Task: estimate the r2SCAN meta-GGA result for Ti₃PtC in Cmcm, orthorhombic (rich: C).
Answer: surface energy γ of the lowest-energy face in its most stable termination at the carbon-rich limit 2.10 J m-2 and work function Φ for the most stable facet and termination at the C-rich limit 3.99 eV

Q: What does r2SCAN+rVV10 give for Ba₈RhAg₂ in C2/m, monoclinic?
A: The electric field gradient V_zz at Rh is -2.52 ×10²¹ V/m², the EFG asymmetry parameter η at the Rh site is 0.46, the electric field gradient V_zz at Ag is 6.91 ×10²¹ V/m² and the EFG asymmetry parameter η at the Ag site is 0.04.

Task: estimate the HSE06+D3(BJ) result for WMoS₃Te in P3m1, trigonal.
Answer: calculated energy gap 0.56 eV

Q: What does r2SCAN meta-GGA give for alpha-trizinc divanadate?
A: The m_e* is 4.00 m_0.

Q: What does r2SCAN with HSE06 band edges give for ZnS (001) covered by Y₃Ge₅ (remark: this method failed a lab check: a barrier's change between two contacts on one III–V crystal; this method failed a lab check: a barrier's change between two nitrides or other such compounds on Si or Ge)?
A: The Φ_Bn is 0.643 eV and the Φ_Bp is 2.72 eV.

Q: What does DD-RSH-CAM give for boron-site silicon in barium zirconium borate in R3̄, rhombohedral?
A: The transition level ε(+1/0) measured from the VBM is 5.03 eV, the transition level ε(+1/0) measured down from the CBM is 3.14 eV, the transition level ε(0/−1) measured from the VBM is 5.64 eV and the transition level ε(0/−1) measured down from the CBM is 2.53 eV.

Q: What does r2SCAN+rVV10 give for Na₃Sn₄Cl₁₂ in Im3̄, cubic?
A: The volume is 29.3 A^3/atom.

Q: What does r2SCAN meta-GGA give for Na₂BaOsO₅ in Immm, orthorhombic?
A: The electron mass parallel to the b-axis is 0.68 m_0, the c-axis electron effective mass is 1.9 m_0 and the electron effective mass along the a axis is 2.1 m_0.

Q: What does r2SCAN meta-GGA give for ThNbN3 in Cmcm?
A: The bulk elastic modulus is 175 GPa.

Task: estimate the HSE06 hybrid DFT result for Mg(VO)₂(PO₄)₂ in C2, monoclinic.
Answer: calculated minimum direct energy gap 3.76 eV

Q: What does r2SCAN meta-GGA give for FeCoAl in P3m1, trigonal?
A: The d ln μ/d ln V of the magnetic moment μ is 1.11 and the incompressibility K is 165 GPa.

Q: What does r2SCAN+rVV10 give for SrHfSb₂ in R3̄m, rhombohedral?
A: The enthalpy of formation is -0.93 eV/atom.

Task: estimate the r2SCAN meta-GGA result for GdPtAl in Pnma.
Answer: largest local spin moment inside an integration sphere 7.10 μ_B and energy by which the best altermagnetic configuration is favored over the best non-altermagnetic one -17 meV per magnetic atom

Task: estimate the r2SCAN+rVV10 result for Ca₂P in I4/mmm, tetragonal.
Answer: average atomic basin volume of calcium from Bader analysis 15.6 Å^3 and average atomic basin volume of phosphorus from Bader analysis 41.0 Å^3

Task: estimate the r2SCAN meta-GGA result for MgCuAl₄ in Cmcm, orthorhombic.
Answer: hyperbolic spectral bandwidth Δ(ħω) 0.00 eV and ⟨ε_2^inter⟩ (800–2500 nm) 69

Task: estimate the r2SCAN meta-GGA result for K₂Sb₄O₁₁ in C2/m, monoclinic.
Answer: mass per unit volume 4.65 g cm⁻³, E_compound − E_competing phases 0 meV atom⁻¹ and cohesive energy per atom 4.20 eV/atom